First-principles data

YPtAuCd in F-43m by r²SCAN+rVV10 => energy relative to the most stable decomposition products 22 meV per atom, DOS(EF) 0.43 per eV per atom
Mg4NiO5 in #40 by r²SCAN+U => energy relative to the most stable decomposition products 74 meV per atom
GaTeI in #62 by r²SCAN+rVV10 => energy relative to the most stable decomposition products -37 meV per atom